Calculations on a neutral Ge-on-Co antisite (next to 7 Co and 6 Ge) in Co5Ge3 in Cmmm (32-atom cell) with DFT (PBEsol) (remark: doubtful) yield a net spin moment of the cell of 0.578 μB.

With r2SCAN+rVV10 with HSE06 band edges, we obtain for a CuInTe₂ (110)/LaP (100) stack, coincidence cell 2 a valence offset (film less substrate) of 0.154 eV and a conduction offset (film less substrate) of 0.911 eV.

Calculations on Mo1 Sb4 Ti1 in Cm with DFT (r2SCAN) yield a colour CIELAB (L*) of 77, a colour CIELAB (a*) of 0.00, a colour CIELAB (b*) of -1 and a colour CIELAB (C*) of 1.

With HSE06+BSE, we obtain for Ge2 H4 O2 S1 Se1 in Pc a binding energy of the lowest direct exciton of 0.675 eV and a refractive index at 589 nm with excitons of 2.272.

Calculations on K2Co(SeO4)2·6H2O in P21/c with r2SCAN+U yield a quadrupole coupling size (Co) of 104 MHz, a highest NQR line (Co) of 21.0 MHz, a field gradient Vzz (Se) of -1.74 ×10²¹ V/m² and a field gradient's asymmetry (Se) of 0.58.

With r2SCAN+U, we obtain for Mo1 O2 Sn1 in P2/c a formation energy of -1.50 eV/atom.

With DFT (r2SCAN), we obtain for YPdSn in P-62m a permittivity at 633 nm (ε1) of -0.65 and a permittivity at 633 nm (ε2) of 16.

Calculations on Cs1 La1 O8 Se2 in P3̄ with r2SCAN shifted to the HSE06 gap yield a refractive index at long wavelengths of 1.61, an electronic permittivity of 2.60, a refractive index at 589 nm of 1.63, a birefringence at long wavelengths of 0.030, a birefringence at 589 nm of 0.031 and a Abbe number of 52.

With vdW-DF3-opt2, we obtain for Cd1 Cu2 Ge1 Se3 Te1 in Cm (uniaxial strain ε = -1% along [010]) an energy relative to the unstrained cell of 0.540 meV/atom and a uniaxial stress, positive in tension of -0.572 GPa.

With DFT (r2SCAN), we obtain for Ge2 Mg1 Ni2 in I4/mmm a unscreened plasma energy of free electrons of 5.48 eV, a least unscreened plasma energy over polarisations of 5.22 eV, a lowest plasmon of 16.34 eV, a plasmonic quality −ε1/ε2 at 633 nm of 0.64, a sunlight absorbed by an opaque piece of 37 % and a daylight through a 10 nm film of 40 %.

With Boltzmann equation in r2SCAN, with O's mass set to 64, we obtain for Ba2In2O5 in Ima2 (temperature: 300, mass of: O, mass: 64.0) a mean lattice thermal conductivity at 300 K by the Boltzmann equation in r2SCAN, with one element's mass changed of 2.06 W/(m K), a lattice thermal conductivity in its best direction at 300 K by the Boltzmann equation in r2SCAN, with one element's mass changed of 2.14 W/(m K), a lattice thermal conductivity in its worst direction at 300 K by the Boltzmann equation in r2SCAN, with one element's mass changed of 1.94 W/(m K), a ratio of the best direction's lattice thermal conductivity to the worst's at 300 K by the Boltzmann equation in r2SCAN, with one element's mass changed of 1.10, a mean lattice thermal conductivity with one isotope of each element at 300 K by the Boltzmann equation in r2SCAN, with one element's mass changed of 2.06 W/(m K) and a mean width of the phonons, as a share of their frequency, at 300 K by the Boltzmann equation in r2SCAN, with one element's mass changed of 2.51 %.

With DFT (r2SCAN), we obtain for Ni2 Ti5 Zn1 Zr2 in P4/mbm a width of hyperbolic range of 0.00 eV and a mean interband ε2 from 800 to 2500 nm of 44.

With DFT (r2SCAN), we obtain for Bi3 Ca1 Pd3 in C2/m a states at the Fermi level of 0.36 per eV per atom.

Calculations on Ba1 Ni1 S3 Sc1 in Cmcm with hybrid DFT (HSE06) yield a computed least direct gap of 1.00 eV.

Calculations on Cd1 K2 O4 Zr1 in I4̄ with DFT (PBEsol) yield a formation energy of -2.09 eV/atom.

With MACE-MPA-0 (machine-learned potential), we obtain for the (112̄0) A-type holmia surface (5.4 Å thick) (remark: not the ground state) a surface energy of 1.49 J/m2.

With r2SCAN+D3(BJ), we obtain for Cl2 F3 Ge1 I1 in Cmce (at p = 0.5 GPa) a computed band gap of 2.27 eV.

With r2SCAN+rVV10, we obtain for Ca8Sb5Br in I-4 a formation energy of -1.36 eV/atom.

With LDA+SOC, we obtain for C3 I1 N1 in P2₁/m (at p = 1.5 GPa) a lowest optical phonon at the zone centre (negative if imaginary) of 45.39 cm⁻¹.

Calculations on Al3 Pt2 Rh1 in P4/mmm with PET-OMAD-S (machine-learned potential) yield an elastic constant C44 of 86.10 GPa, a Poisson's ratio (Hill average) of 0.384, a longitudinal speed of sound in a polycrystal of 4.697 km/s, a transverse speed of sound in a polycrystal of 2.035 km/s and an elastic Debye temperature of 284.7 K.

With DFT (r2SCAN), we obtain for SrCu3 in P63/mmc a mean Bader charge (Sr) of 1.35 e and a mean Bader charge (Cu) of -0.45 e.

With rVV10, we obtain for Sn2ZrS4Se2 in P3m1 a lowest optical phonon at the zone centre (negative if imaginary) of 22.96 cm⁻¹.

With HSE06 with spin–orbit coupling, we obtain for electrons in H3 I1 Sr2 in P3̄m1 a Seebeck coefficient at 600 K (doping 1e+18 per cm³) of -729 μV/K, a Seebeck coefficient at 600 K (doping 1e+19 per cm³) of -531 μV/K, a Seebeck coefficient at 600 K (doping 1e+20 per cm³) of -334 μV/K and a Seebeck coefficient at 600 K (doping 1e+21 per cm³) of -151 μV/K.

Calculations on Ag1 Al2 B2 O7 in C2 with DFT (r2SCAN) yield an other spins edge below the valence band top of 0.01 eV and an other spins edge above the conduction band bottom of 4.08 eV.

With r2SCAN+rVV10, we obtain for C₆H₂Br₂Cl₃NO in P2₁/c a field gradient Vzz (O) of -16.1 ×10²¹ V/m², a field gradient's asymmetry (O) of 0.01, a quadrupole coupling size (O) of 9.99 MHz, a highest NQR line (O) of 3.00 MHz, a field gradient Vzz (N) of -5.02 ×10²¹ V/m² and a field gradient's asymmetry (N) of 0.51.

Calculations on C1 Ga4 O4 in I4̄ with DFT (PBEsol) yield a bulk modulus of 106 GPa.

With hybrid DFT (HSE06), we obtain for Nb replacing Si (Nb_Si) in As1 P1 Si1 Zn1 in Cc a transition level above valence band (+1/0) of 0.46 eV, a transition level below conduction band (+1/0) of 1.35 eV, a transition level above valence band (0/-1) of 1.30 eV and a transition level below conduction band (0/-1) of 0.51 eV.

Calculations on Ga1 Ir1 Rh1 Ta1 in I4̄m2 with DFT (r2SCAN) yield a field gradient Vzz (Ga) of 2.77 ×10²¹ V/m², a field gradient's asymmetry (Ga) of 0.00, a quadrupole coupling size (Ga) of 11.4 MHz and a highest NQR line (Ga) of 5.72 MHz.

Calculations on LaMg14Al in P-6m2 with DFT (r2SCAN) yield a nearest neighbours (Mg–Al) of 3.07 Å, a nearest neighbours (Mg–Mg) of 3.09 Å and a nearest neighbours (La–Mg) of 3.26 Å.

With DFT (r2SCAN), we obtain for the (510) surface plane of sodium digermanate (Na₂Ge₂O₅) in Ima2 (remark: perhaps lowered by a distortion) a surface energy of 1.00 J/m2.

Calculations on the (001) C54 RuAl₂ surface (terminated by RuAl₂ over RuAl₂, from the bulk band edges) with hybrid DFT (HSE06) yield a surface ionization energy of 4.12 eV.

Calculations on holes in Ca1 Mg2 P2 in P3̄m1 with HSE06 with spin–orbit coupling yield a Seebeck coefficient at 600 K (doping 1e+18 per cm³) of 560 μV/K, a Seebeck coefficient at 600 K (doping 1e+19 per cm³) of 365 μV/K, a Seebeck coefficient at 600 K (doping 1e+20 per cm³) of 199 μV/K and a Seebeck coefficient at 600 K (doping 1e+21 per cm³) of 90 μV/K.